Simulation summary

the ytterbium indium germanide Yb<sub>2</sub>InGe<sub>2</sub> (No. 127) was studied in r²SCAN, where its occupation n_5p per In atom equals 1.9, its occupied In 5p band center relative to the Fermi level equals -2.97 eV, its occupation n_4s per Ge atom equals 1.2, its occupied Ge 4s band center relative to the Fermi level equals -8.62 eV, its occupation n_4p per Ge atom equals 2.8 and its occupied Ge 4p band center relative to the Fermi level equals -2.70 eV. intermetallic Sc<sub>6</sub>Mn<sub>2</sub>Zn (No. 71) was studied in r²SCAN, where its occupation n_3d per Sc atom equals 1.9, its occupied Sc 3d band center relative to the Fermi level equals -1.16 eV, its occupation n_3d per Mn atom equals 5.8, its occupied Mn 3d band center relative to the Fermi level equals -2.52 eV, its occupation n_3d per Zn atom equals 9.9 and its occupied Zn 3d band center relative to the Fermi level equals -6.95 eV. Within r²SCAN, the thallium oxide Tl<sub>2</sub>O<sub>3</sub> (No. 167) is found to have an occupation n_6s per Tl atom of 0.8, an occupied Tl 6s band center relative to the Fermi level of -4.90 eV, an occupation n_6p per Tl atom of 0.7, an occupied Tl 6p band center relative to the Fermi level of -2.60 eV, an occupation n_2p per O atom of 4.9 and an occupied O 2p band center relative to the Fermi level of -1.89 eV. the cesium gold selenide Cs<sub>2</sub>Au<sub>2</sub>Se<sub>3</sub> (No. 15) was studied in r2SCAN+rVV10, where its occupation n_5p per Cs atom equals 6.0, its occupied Cs 5p band center relative to the valence band maximum equals -8.29 eV, its occupation n_5d per Au atom equals 9.6, its occupied Au 5d band center relative to the valence band maximum equals -3.16 eV, its occupation n_4p per Se atom equals 4.6 and its occupied Se 4p band center relative to the valence band maximum equals -2.25 eV. intermetallic BaAg<sub>3</sub>Ga<sub>2</sub> (No. 63) was studied in r²SCAN, where its occupation n_5p per Ba atom equals 6.0, its occupied Ba 5p band center relative to the Fermi level equals -14.20 eV, its occupation n_4d per Ag atom equals 9.8, its occupied Ag 4d band center relative to the Fermi level equals -5.24 eV, its occupation n_4s per Ga atom equals 1.3 and its occupied Ga 4s band center relative to the Fermi level equals -6.64 eV. Within r²SCAN, Pt6AuSn (P4/mmm) is found to have an occupation n_5p per Sn atom of 2.5 and an occupied Sn 5p band center relative to the Fermi level of -5.30 eV. Within r²SCAN, the lanthanum iridium germanide LaIr<sub>4</sub>Ge<sub>6</sub> (No. 121) is found to have an occupation n_4s per Ge atom of 1.4, an occupied Ge 4s band center relative to the Fermi level of -9.59 eV, an occupation n_4p per Ge atom of 2.6 and an occupied Ge 4p band center relative to the Fermi level of -4.30 eV. Within r²SCAN, Mg<sub>2</sub>Ni<sub>5</sub>GeB<sub>2</sub> (No. 127) is found to have an occupation n_2p per B atom of 2.9 and an occupied B 2p band center relative to the Fermi level of -4.65 eV. Within r²SCAN, intermetallic ScPd<sub>8</sub>Ga<sub>2</sub> (No. 12) is found to have an occupation n_3d per Sc atom of 1.6, an occupied Sc 3d band center relative to the Fermi level of -2.79 eV, an occupation n_4d per Pd atom of 9.3, an occupied Pd 4d band center relative to the Fermi level of -2.88 eV, an occupation n_4s per Ga atom of 1.1 and an occupied Ga 4s band center relative to the Fermi level of -7.14 eV. Within r²SCAN, intermetallic YbPdGa<sub>2</sub> (No. 63) is found to have an occupation n_5d per Yb atom of 1.9, an occupied Yb 5d band center relative to the Fermi level of -3.61 eV, an occupation n_4f per Yb atom of 13.7, an occupied Yb 4f band center relative to the Fermi level of -0.31 eV, an occupation n_4d per Pd atom of 9.2 and an occupied Pd 4d band center relative to the Fermi level of -3.54 eV. Within r2SCAN+rVV10, the lithium lead bismuth selenide LiPb<sub>2</sub>BiSe<sub>4</sub> (No. 10) is found to have an occupation n_6s per Pb atom of 1.9, an occupied Pb 6s band center relative to the valence band maximum of -7.42 eV, an occupation n_6p per Pb atom of 1.6, an occupation n_6s per Bi atom of 1.9, an occupied Bi 6s band center relative to the valence band maximum of -10.72 eV and an occupation n_6p per Bi atom of 2.3. Within r²SCAN, intermetallic LaYPd<sub>5</sub>Ga<sub>2</sub> (No. 123) is found to have an occupation n_4d per Pd atom of 9.3, an occupied Pd 4d band center relative to the Fermi level of -3.20 eV, an occupation n_4s per Ga atom of 1.1, an occupied Ga 4s band center relative to the Fermi level of -7.27 eV, an occupation n_4p per Ga atom of 2.4 and an occupied Ga 4p band center relative to the Fermi level of -2.99 eV. Within r²SCAN, the calcium platinum germanide Ca<sub>3</sub>Pt<sub>8</sub>Ge (No. 160) is found to have an occupation n_5d per Pt atom of 9.1, an occupied Pt 5d band center relative to the Fermi level of -3.32 eV, an occupation n_4s per Ge atom of 1.8, an occupied Ge 4s band center relative to the Fermi level of -8.21 eV, an occupation n_4p per Ge atom of 2.7 and an occupied Ge 4p band center relative to the Fermi level of -3.85 eV. the scandium nickel germanide Sc<sub>6</sub>Ni<sub>18</sub>Ge<sub>11</sub> (No. 71) was studied in r²SCAN, where its occupation n_4p per Ge atom equals 3.2 and its occupied Ge 4p band center relative to the Fermi level equals -4.24 eV. Li3LaU2Se6 (C2/m) was studied in r²SCAN, where its occupation n_5d per La atom equals 1.8, its occupation n_4f per La atom equals 0.2, its occupied La 4f band center relative to the valence band maximum equals -2.66 eV, its occupation n_6d per U atom equals 2.0, its occupation n_5f per U atom equals 3.1 and its occupied U 5f band center relative to the valence band maximum equals -0.48 eV. Within r²SCAN, ordered RhGa<sub>0.5</sub>Al<sub>0.5</sub> (No. 225) is found to have an occupation n_4d per Rh atom of 8.5, an occupied Rh 4d band center relative to the Fermi level of -3.50 eV, an occupation n_4s per Ga atom of 0.9, an occupied Ga 4s band center relative to the Fermi level of -8.62 eV, an occupation n_4p per Ga atom of 2.1 and an occupied Ga 4p band center relative to the Fermi level of -5.02 eV. Within r²SCAN, ZrFeAs (Pnma) is found to have an occupation n_4p per As atom of 3.8 and an occupied As 4p band center relative to the Fermi level of -4.84 eV. C18H14N4O2S (P-1) was studied in r2SCAN+rVV10, where its occupation n_2p per C atom equals 2.7, its occupied C 2p band center relative to the valence band maximum equals -5.40 eV, its occupation n_1s per H atom equals 0.7, its occupied H 1s band center relative to the valence band maximum equals -6.19 eV, its occupation n_2p per O atom equals 4.4 and its occupied O 2p band center relative to the valence band maximum equals -4.39 eV. the bismuth nickel selenide BiNi<sub>2</sub>Se<sub>3</sub> (No. 164) was studied in r²SCAN, where its occupation n_6s per Bi atom equals 1.9, its occupied Bi 6s band center relative to the Fermi level equals -11.17 eV, its occupation n_6p per Bi atom equals 2.8, its occupied Bi 6p band center relative to the Fermi level equals -3.52 eV, its occupation n_3d per Ni atom equals 8.7 and its occupied Ni 3d band center relative to the Fermi level equals -2.49 eV. NaZn4As3 (R-3m) was studied in r²SCAN, where its occupation n_3d per Zn atom equals 10, its occupied Zn 3d band center relative to the valence band maximum equals -7.57 eV, its occupation n_4s per As atom equals 1.8, its occupied As 4s band center relative to the valence band maximum equals -11.17 eV, its occupation n_4p per As atom equals 4.7 and its occupied As 4p band center relative to the valence band maximum equals -2.99 eV. Within r²SCAN, Ag2PdF6 (P-31m) is found to have an occupation n_4d per Ag atom of 9.8, an occupied Ag 4d band center relative to the valence band maximum of -1.05 eV, an occupation n_4d per Pd atom of 7.7, an occupied Pd 4d band center relative to the valence band maximum of -3.56 eV, an occupation n_2p per F atom of 5.6 and an occupied F 2p band center relative to the valence band maximum of -3.86 eV. Within r²SCAN, intermetallic BaNiRhSn<sub>2</sub> (No. 119) is found to have an occupation n_5s per Sn atom of 1.6, an occupied Sn 5s band center relative to the Fermi level of -7.62 eV, an occupation n_5p per Sn atom of 3.0 and an occupied Sn 5p band center relative to the Fermi level of -2.70 eV. Within r2SCAN+U, the barium yttrium plutonium oxide Ba<sub>4</sub>YPu<sub>3</sub>O<sub>12</sub> (No. 2) is found to have an occupation n_5f per Pu atom of 4.8, an occupied Pu 5f band center relative to the valence band maximum of -1.58 eV, an occupation n_2p per O atom of 4.9 and an occupied O 2p band center relative to the valence band maximum of -2.79 eV. Tl<sub>2</sub>UGeSe<sub>4</sub> (No. 10) was studied in r2SCAN+rVV10, where its occupation n_6s per Tl atom equals 1.9, its occupied Tl 6s band center relative to the valence band maximum equals -5.02 eV, its occupation n_6p per Tl atom equals 1.0, its occupation n_6d per U atom equals 2.4, its occupation n_5f per U atom equals 2.9 and its occupied U 5f band center relative to the valence band maximum equals -0.86 eV. intermetallic Y<sub>2</sub>PdPt<sub>4</sub>Ga<sub>3</sub> (No. 115) was studied in r²SCAN, where its occupation n_4d per Y atom equals 1.9, its occupied Y 4d band center relative to the Fermi level equals -2.98 eV, its occupation n_4d per Pd atom equals 9.3, its occupied Pd 4d band center relative to the Fermi level equals -2.97 eV, its occupation n_5d per Pt atom equals 9.0 and its occupied Pt 5d band center relative to the Fermi level equals -3.70 eV. Within r2SCAN+U+rVV10, the rubidium cobalt bromide Rb<sub>2</sub>CoBr<sub>4</sub> (No. 62) is found to have an occupation n_4p per Rb atom of 6.0, an occupied Rb 4p band center relative to the valence band maximum of -9.38 eV, an occupation n_3d per Co atom of 7.3, an occupied Co 3d band center relative to the valence band maximum of -3.00 eV, an occupation n_4p per Br atom of 5.7 and an occupied Br 4p band center relative to the valence band maximum of -1.31 eV. intermetallic BaAg<sub>2</sub>Ga<sub>2</sub> (No. 139) was studied in r²SCAN, where its occupation n_4p per Ga atom equals 2.6 and its occupied Ga 4p band center relative to the Fermi level equals -2.24 eV. Within r²SCAN, Sr<sub>2</sub>CuGaO<sub>3</sub>S (No. 129) is found to have an occupation n_3d per Cu atom of 9.8, an occupied Cu 3d band center relative to the valence band maximum of -2.06 eV, an occupation n_4s per Ga atom of 0.5, an occupied Ga 4s band center relative to the valence band maximum of -7.59 eV, an occupation n_4p per Ga atom of 0.8 and an occupied Ga 4p band center relative to the valence band maximum of -5.09 eV. Within r²SCAN, Ba2SrGa2Si2 (Immm) is found to have an occupation n_3p per Si atom of 3.6 and an occupied Si 3p band center relative to the Fermi level of -2.00 eV. K<sub>3</sub>NS<sub>2</sub>O<sub>6</sub>·H<sub>2</sub>O (No. 2) was studied in r²SCAN, where its occupation n_3p per K atom equals 6.0, its occupied K 3p band center relative to the valence band maximum equals -11.59 eV, its occupation n_2p per N atom equals 4.3, its occupied N 2p band center relative to the valence band maximum equals -2.75 eV, its occupation n_1s per H atom equals 0.4 and its occupied H 1s band center relative to the valence band maximum equals -7.38 eV. Pu<sub>2</sub>P<sub>3</sub>N<sub>7</sub> (No. 18) was studied in r²SCAN, where its occupation n_6d per Pu atom equals 1.3, its occupied Pu 6d band center relative to the valence band maximum equals -4.93 eV, its occupation n_5f per Pu atom equals 5.3, its occupied Pu 5f band center relative to the valence band maximum equals -0.73 eV, its occupation n_3p per P atom equals 1.3 and its occupied P 3p band center relative to the valence band maximum equals -8.04 eV. Within r²SCAN, the magnesium cobalt carbide Mg<sub>2</sub>Co<sub>6</sub>C (No. 225) is found to have an occupation n_3d per Co atom of 7.9, an occupied Co 3d band center relative to the Fermi level of -2.27 eV, an occupation n_2p per C atom of 3.6 and an occupied C 2p band center relative to the Fermi level of -5.72 eV.